Computed values

compound & space group & theory & result \\
\hline
In6GaSbAs6 & R3m & DFT (PBEsol) & unit-cell volume (hexagonal axes, 42 atoms) 1186 Å³ \\
trigonal SbI3 & - & rVV10 & unit-cell volume (hexagonal axes, Z = 6) 1003 Å³; volume per atom 41.78 Å³ \\
tetragonal CaAg6Ge2 & P4/mmm & HSE12s & unit-cell volume 176.2 Å³; number of formula units Z 1; volume per atom 19.58 Å³ \\
YCI & C2/m & optB86b-vdW & unit-cell volume 292.7 Å³; number of atoms in the cell 12 \\
tetragonal CuGaGeTe4 & I-4 & DFT (r2SCAN) & unit-cell volume 414.8 Å³; number of formula units Z 2 \\
CsAuHgTe2 & Cmme & optB88-vdW & unit-cell volume (20 atoms) 765.8 Å³ \\
monoclinic Ag8In7IrTe8Se8 & C2 & r2SCAN+rVV10 & unit-cell volume 1876 Å³; number of formula units Z 2 \\
AgZn2InTe4 & I-42m & HSE06+D3 & unit-cell volume (16 atoms) 477.6 Å³; volume per atom 29.85 Å³ \\
orthorhombic Ag2Co5Cu & Cmmm & EAM (force field) & unit-cell volume 207.6 Å³; number of atoms in the cell 16 \\
BiBO3 & Cc & r2SCAN+rVV10 & unit-cell volume 252.8 Å³; number of formula units Z 4; volume per atom 12.64 Å³ \\
D022 VPd3 & I4/mmm & MEAM (force field) & unit-cell volume 116.1 Å³; number of atoms in the cell 8 \\
orthorhombic ordered AgGaTe1.2S0.8 & C222 & r2SCAN+rVV10 & unit-cell volume 1051 Å³; number of atoms in the cell 40 \\